DFT results

We ran MACE-MPA-0 (machine-learned potential) on HfZr4C4P (#139) and found that its unit cell volume (20 atoms) is 281.2 Å³.

When lithium hexachloroindate (Li3InCl6) (#1) is calculated with r2SCAN+rVV10, the volume of the unit cell (Z = 2) is 396.4 Å³.

When Sr3Fe2(SeO3)6 (#167) is calculated with r2SCAN+U, the conventional cell volume (hexagonal axes, 174 atoms) is 2655 Å³.

When AgRh3NiPt4 (#42) is calculated with PET-OMat-S (machine-learned potential), the unit cell volume is 534.1 Å³ and the number of atoms in the cell is 36.

We ran r2SCAN on Pb2InS2I (#160) and found that its volume of the conventional unit cell (hexagonal axes) is 563.8 Å³, its number of atoms in the cell is 18 and its volume per atom is 31.32 Å³.

When Mn3Co3As2P (P-6) is calculated with MACE-MPA-0 (machine-learned potential), the unit cell volume (9 atoms) is 113.2 Å³.

When WMo2N3 (#164) is calculated with PBE, the cell volume is 122.1 Å³ and the number of atoms in the cell is 12.

When NbWN2I2 (#8) is calculated with LDA, the conventional cell volume is 213.6 Å³ and the number of formula units Z is 2.

We ran PBEsol on Ba2LiSbO4 (#123) and found that its unit-cell volume is 149.8 Å³ and its number of atoms in the cell is 8.

When Lu2CdS4 (#227) is calculated with r2SCAN, the unit cell volume (56 atoms) is 1353 Å³.

We ran PBEsol on Cd2GeSe4 (#40) (remark: doubtful: it relaxed to a cell whose proportions differ from the given one's by over 8%) and found that its cell volume V (28 atoms) is 748.3 Å³ and its volume per atom is 26.73 Å³.

We ran optB86b-vdW on NaV2O4 (#15) and found that its cell volume (Z = 4) is 313.0 Å³.

We ran SevenNet-0 (machine-learned potential) on ZrNi2 (#227) and found that its cell volume (Z = 8) is 338.1 Å³.

We ran PET-OMat-S (machine-learned potential) on BAlN2 (#123) and found that its cell volume V (4 atoms) is 28.60 Å³.

When TiMoN2 (#164) is calculated with PBE, the cell volume V (4 atoms) is 39.58 Å³.

When Hf3Ir2PdZnIn2 (#38) is calculated with PBEsol, the unit cell volume (Z = 2) is 317.0 Å³.

We ran r2SCAN on Sr2AcYO4I2 (#38) and found that its cell volume V (20 atoms) is 489.3 Å³.

We ran LDA on Cu2SnTe3 (#44) and found that its cell volume (Z = 2) is 334.5 Å³.

When Mg3GaC (Pm-3m) is calculated with PET-MAD-S 1.6 (machine-learned potential), the unit-cell volume (Z = 1) is 83.42 Å³ and the volume per atom is 16.68 Å³.

When BaCuGe (#187) is calculated with r2SCAN, the cell volume is 77.96 Å³ and the number of atoms in the cell is 3.

When Mg2ScCu (#216) is calculated with vdW-DF3-opt1, the volume of the conventional unit cell is 288.1 Å³ and the number of formula units Z is 4.

When Rb2AgNbS4 (#49) is calculated with r2SCAN+rVV10, the cell volume V (16 atoms) is 446.7 Å³.

We ran PBE on CrAs (P63/mmc) and found that its cell volume (Z = 2) is 64.89 Å³ and its volume per atom is 16.22 Å³.

We ran r2SCAN on NiIrH6 (#2) and found that its cell volume V is 215.4 Å³ and its number of atoms in the cell is 32.